DFT results

crystal & space group & functional & remark & result \\
\hline
NaFe$_{4}$Sb$_{12}$ skutterudite & - & PBE & - & volume of the conventional unit cell 781.7 Å³; number of formula units Z 2 \\
Sn6CuTe2 & P-62m & SG4 & - & unit cell volume 231.7 Å³; number of formula units Z 1 \\
WV$_{3}$C$_{4}$ & Pmm2 & MACE-MPA-0 (machine-learned potential) & - & volume of the conventional unit cell (Z = 1) 77.18 Å³ \\
AgNCO & P2$_{1}$/m & LDA & doubtful: it relaxed to a cell whose proportions differ from the given one's by over 8% & unit cell volume 107.5 Å³; number of formula units Z 2 \\
Hf$_{3}$CoAl$_{3}$Si$_{2}$ & P$\bar{6}$2m & r2SCAN & - & unit cell volume 143.8 Å³; number of formula units Z 1; volume per atom 15.98 Å³ \\
Ca$_{4}$AsS$_{2}$Cl & I4/mmm & r2SCAN & - & cell volume 389.8 Å³; number of atoms in the cell 16; volume per atom 24.36 Å³ \\
Li2PbGeS4 & I-4 & PBE+D3(BJ) & - & unit cell volume (Z = 2) 375.7 Å³ \\
Ca4Al6WO16 & I-43m & PBE+U & - & cell volume V 845.1 Å³; number of formula units Z 2 \\
AlCO$_{4}$ & P$\bar{1}$ & r²SCAN+rVV10 & - & unit cell volume (Z = 4) 272.9 Å³; volume per atom 11.37 Å³ \\
Nb2W2Mo3 & C2/m & r2SCAN & - & cell volume 228.1 Å³; number of formula units Z 2 \\
cesium telluride & Pnma & r²SCAN+rVV10 & - & volume of the unit cell 583.1 Å³; number of atoms in the cell 12 \\
K$_{4}$AgAuBiSb & Cm & SevenNet-0 (machine-learned potential) & - & unit-cell volume 568.2 Å³; number of atoms in the cell 16 \\
MgZn$_{4}$Se$_{5}$ & P3m1 & r²SCAN+rVV10 & - & unit cell volume (20 atoms) 462.8 Å³; volume per atom 23.14 Å³ \\
lithium hydroxide & R3m & PBE & - & unit cell volume (hexagonal axes, 9 atoms) 71.05 Å³ \\
Ga$_{3}$P$_{2}$N & Cc & PBE & - & unit cell volume 416.2 Å³; number of atoms in the cell 24 \\
BaSrCaPbSe$_{4}$ & P2/m & HSE06 & - & conventional cell volume 246.7 Å³; number of atoms in the cell 8; volume per atom 30.84 Å³ \\